Simulation summary

| crystal | space group | measured | method | remark | ΔEf [eV/atom] |
|---|---|---|---|---|---|
| K2PdS2 | Cmc21 | - | N12 | - | -0.79 |
| tetragonal Lu2Fe2O3Se2 | I4/mmm, #139 | - | r²SCAN | doubtful | -2.18 |
| Sc8Hf2Zr | C2/m | - | r²SCAN | - | 0.08 |
| hexagonal La2ZnAgGe2 | P-6m2, #187 | - | r²SCAN | - | -0.71 |
| rhombohedral calcium orthotellurate | R-3, #148 | - | r²SCAN | - | -2.59 |
| orthorhombic ScW2B4 | Immm, #71 | - | PET-OMAD-S (machine-learned potential) | - | -0.68 |
| HfN2 | Pa-3 | - | r²SCAN | - | -0.95 |
| trigonal Co5NiCu4 | P3m1, #156 | - | GGA-PBEsol | - | 0.08 |
| La2Hf2O5Se2 | I4/mmm | - | r²SCAN | - | -3.45 |
| powellite (calcium molybdate) | - | formation enthalpy -1541.4 kJ/mol (single crystal, 298 K) | GGA-PBEsol | - | -2.59 |
| orthorhombic NbPdGe | Pnma, #62 | - | HSE | - | -0.64 |
| Sn3AsO4F3 | R3 | - | r²SCAN | - | -1.81 |
| rhombohedral Mn2FeTaO6 | R3, #146 | - | HSE | - | -2.26 |
| MgCuAs | P4/nmm | - | r²SCAN | - | -0.43 |
| RbScHgF6 | P312 | - | r²SCAN | - | -3.09 |
| trigonal AlPSiSe | P3m1, #156 | - | SCAN+rVV10 | - | -0.47 |
| orthorhombic Ba2Pd5Cu5 | Pmmm, #47 | - | r²SCAN | - | -0.28 |
| hexagonal Re2B2C | P63/mmc, #194 | - | r²SCAN | - | -0.24 |
| Be2AlCN | R3m | - | r²SCAN | - | -0.72 |
| tetragonal Ag3NiAl4 | P4/mmm, #123 | - | MACE-MPA-0 (machine-learned potential) | - | -0.18 |
| TaO2F | Imma | - | SevenNet-0 (machine-learned potential) | - | -3.02 |
| Ag2CuIn | P3m1 | - | GGA-PBEsol | - | 0.11 |
| monoclinic InGa4As2N2Sb | Cm, #8 | - | r²SCAN+SOC | doubtful: it includes the strain energy of another functional's geometry | -0.21 |
| Na2DyBiS4 | P2/m | - | r²SCAN | - | -1.51 |